Calculated properties

[r²SCAN] Tm2Ba3O5Cl2 (space group I4/mmm): electron density-of-states effective mass = 0.58 m₀, effective density of states in the conduction band at 300 K = 1.1e+19 cm⁻³, energy separation to the next conduction band = 0.38 eV